First-principles data

W7Mo [R-3m]
functional: r2SCAN+DMFT at 600 K with a fixed double counting
magnetic ions' share of the states at the poorer edge of the gap by DMFT, taken as 0 if there is no gap or a wide band sets it: 0.00 %

hexagonal Ti₂GeN [P6₃/mmc]
functional: PBEsol+DMFT at 600 K with a fixed double counting
magnetic ions' share of the states at the poorer edge of the gap by DMFT, taken as 0 if there is no gap or a wide band sets it: 0.00 %

orthorhombic HfMoMn [Imma], double counting: fixed, kelvin: 600
functional: r2SCAN+DMFT at 600 K with a fixed double counting
magnetic ions' share of the states at the poorer edge of the gap by DMFT, taken as 0 if there is no gap or a wide band sets it: 0.00 %

trigonal CoRu₂ [P3̄m1], double counting: fixed, bands: pbesol, kelvin: 600
functional: PBEsol+DMFT at 600 K with a fixed double counting
magnetic ions' share of the states at the poorer edge of the gap by DMFT, taken as 0 if there is no gap or a wide band sets it: 0.00 %

tetragonal TaNb₄Fe₄P₄ [I4/m], double counting: fixed, bands: pbesol, kelvin: 600
functional: PBEsol+DMFT at 600 K with a fixed double counting
magnetic ions' share of the states at the poorer edge of the gap by DMFT, taken as 0 if there is no gap or a wide band sets it: 0.00 %

Ba3FeSbO7 [Cmcm], double counting: following, bands: pbesol, kelvin: 600
functional: PBEsol+DMFT at 600 K
magnetic ions' share of the states at the poorer edge of the gap by DMFT, taken as 0 if there is no gap or a wide band sets it: 23 %

Nb2Cr2Mn2Ga3C3 [C2/c], double counting: fixed, bands: r2scan, kelvin: 600
functional: r2SCAN+DMFT at 600 K with a fixed double counting
magnetic ions' share of the states at the poorer edge of the gap by DMFT, taken as 0 if there is no gap or a wide band sets it: 0.00 %

orthorhombic CrFe₂P₃ [Pnma], double counting: fixed, bands: pbesol, kelvin: 300
functional: PBEsol+DMFT at 300 K with a fixed double counting
magnetic ions' share of the states at the poorer edge of the gap by DMFT, taken as 0 if there is no gap or a wide band sets it: 0.00 %

Co3Ga [P63/mmc], double counting: fixed, bands: pbesol, kelvin: 600
functional: PBEsol+DMFT at 600 K with a fixed double counting
magnetic ions' share of the states at the poorer edge of the gap by DMFT, taken as 0 if there is no gap or a wide band sets it: 0.00 %

tetragonal Co₆PdPt [P4/mmm]
functional: r2SCAN+DMFT at 600 K with a fixed double counting
magnetic ions' share of the states at the poorer edge of the gap by DMFT, taken as 0 if there is no gap or a wide band sets it: 0.00 %

cubic ZnMn₃O₄ [P4̄3m], double counting: following, kelvin: 600
functional: r2SCAN+DMFT at 600 K
magnetic ions' share of the states at the poorer edge of the gap by DMFT, taken as 0 if there is no gap or a wide band sets it: 0.00 %

cubic CrCoRuSi [F4̄3m], double counting: fixed, bands: r2scan, kelvin: 600
functional: r2SCAN+DMFT at 600 K with a fixed double counting
magnetic ions' share of the states at the poorer edge of the gap by DMFT, taken as 0 if there is no gap or a wide band sets it: 0.00 %